Computed values

rSCAN run on ZrNbFe₂ [No. 123] (remark: doubtful; another spin order may be lower) finished: total spin moment = 1.45 μB per formula unit